ZrTa2Ga (Cmcm, No. 63) by r2SCAN → CIE 1976 lightness 76, CIE a* 0.00, CIELAB b* 5, CIELAB chroma C* 5
SrAg2F8 (I-4, No. 82) by r2SCAN → 4d orbital population per Ag atom (occupied states) 8.9, centre of gravity of the occupied Ag 4d states with respect to the top of the valence band -2.78 eV, 2p orbital population per F atom (occupied states) 5.6, centre of gravity of the occupied F 2p states with respect to the top of the valence band -1.84 eV